DFT results

* SrMgF4 (space group P21/c): r2SCAN shifted to the HSE06 gap direct optical absorption onset E_onset at 1 μm⁻¹ 9.30 eV, calculated excess of the optical onset over the energy gap 0.12 eV, direct optical absorption onset E_onset at 10 μm⁻¹ 9.88 eV, α_direct at λ = 589 nm 0.00 per μm, limiting efficiency of a 0.5-micrometre-thick solar cell based on the direct absorption spectrum 0.0 %
* RbBiMo2O8 (space group P21/c): r2SCAN shifted to the HSE06 gap + spin-orbit coupling direct optical absorption onset E_onset at 1 μm⁻¹ 3.80 eV, calculated excess of the optical onset over the energy gap 0.00 eV, direct optical absorption onset E_onset at 10 μm⁻¹ 3.84 eV, α_direct at λ = 589 nm 0.00 per μm, limiting efficiency of a 0.5-micrometre-thick solar cell based on the direct absorption spectrum 0.3 %
* KInTi2O6 (space group C2/c): r2SCAN shifted to the HSE06 gap direct optical absorption onset E_onset at 1 μm⁻¹ 5.49 eV, calculated excess of the optical onset over the energy gap 0.05 eV, direct optical absorption onset E_onset at 10 μm⁻¹ 5.73 eV, α_direct at λ = 589 nm 0.00 per μm, limiting efficiency of a 0.5-micrometre-thick solar cell based on the direct absorption spectrum 0.0 %
* C13H13NO5 (space group Pc): r2SCAN+rVV10 shifted to the HSE06 gap direct optical absorption onset E_onset at 1 μm⁻¹ 3.69 eV, calculated excess of the optical onset over the energy gap 0.04 eV, direct optical absorption onset E_onset at 10 μm⁻¹ 3.72 eV, α_direct at λ = 589 nm 0.00 per μm, limiting efficiency of a 0.5-micrometre-thick solar cell based on the direct absorption spectrum 0.6 %
* C10H10F2N6O6 (space group P21/c): r2SCAN+rVV10 shifted to the HSE06 gap direct optical absorption onset E_onset at 1 μm⁻¹ 4.33 eV, calculated excess of the optical onset over the energy gap 0.01 eV, direct optical absorption onset E_onset at 10 μm⁻¹ 4.33 eV, α_direct at λ = 589 nm 0.00 per μm, limiting efficiency of a 0.5-micrometre-thick solar cell based on the direct absorption spectrum 0.0 %
* AlBO3 (space group Pnma): r2SCAN shifted to the HSE06 gap direct optical absorption onset E_onset at 1 μm⁻¹ 8.05 eV, calculated excess of the optical onset over the energy gap 0.44 eV, direct optical absorption onset E_onset at 10 μm⁻¹ 8.63 eV, α_direct at λ = 589 nm 0.00 per μm, limiting efficiency of a 0.5-micrometre-thick solar cell based on the direct absorption spectrum 0.0 %
* BaCo3(P2O7)2 (space group P21/c): r2SCAN+U shifted to the HSE06 gap direct optical absorption onset E_onset at 1 μm⁻¹ 4.92 eV, calculated excess of the optical onset over the energy gap 0.08 eV, direct optical absorption onset E_onset at 10 μm⁻¹ 6.87 eV, α_direct at λ = 589 nm 0.00 per μm, limiting efficiency of a 0.5-micrometre-thick solar cell based on the direct absorption spectrum 0.0 %
* EuHfF7 (space group P21): r2SCAN shifted to the HSE06 gap direct optical absorption onset E_onset at 1 μm⁻¹ 5.12 eV, calculated excess of the optical onset over the energy gap 0.01 eV, direct optical absorption onset E_onset at 10 μm⁻¹ 11.17 eV, α_direct at λ = 589 nm 0.00 per μm, limiting efficiency of a 0.5-micrometre-thick solar cell based on the direct absorption spectrum 0.0 %
* C5H11NO5 (space group Cc): r2SCAN+rVV10 shifted to the HSE06 gap direct optical absorption onset E_onset at 1 μm⁻¹ 7.01 eV, calculated excess of the optical onset over the energy gap 0.08 eV, direct optical absorption onset E_onset at 10 μm⁻¹ 7.36 eV, α_direct at λ = 589 nm 0.00 per μm, limiting efficiency of a 0.5-micrometre-thick solar cell based on the direct absorption spectrum 0.0 %
* ordered Sr0.2Ca0.8O (space group C2/m): r2SCAN shifted to the HSE06 gap direct optical absorption onset E_onset at 1 μm⁻¹ 5.48 eV, calculated excess of the optical onset over the energy gap 0.32 eV, direct optical absorption onset E_onset at 10 μm⁻¹ 5.68 eV, α_direct at λ = 589 nm 0.00 per μm, limiting efficiency of a 0.5-micrometre-thick solar cell based on the direct absorption spectrum 0.0 %
* C12H12Cl4N2O4 (space group C2/c): r2SCAN+rVV10 shifted to the HSE06 gap direct optical absorption onset E_onset at 1 μm⁻¹ 5.04 eV, calculated excess of the optical onset over the energy gap 0.03 eV, direct optical absorption onset E_onset at 10 μm⁻¹ 5.06 eV, α_direct at λ = 589 nm 0.00 per μm, limiting efficiency of a 0.5-micrometre-thick solar cell based on the direct absorption spectrum 0.0 %
* Cs3TcH8 (space group I-42m): r2SCAN shifted to the HSE06 gap direct optical absorption onset E_onset at 1 μm⁻¹ 3.42 eV, calculated excess of the optical onset over the energy gap 0.25 eV, direct optical absorption onset E_onset at 10 μm⁻¹ 5.67 eV, α_direct at λ = 589 nm 0.00 per μm, limiting efficiency of a 0.5-micrometre-thick solar cell based on the direct absorption spectrum 1.5 %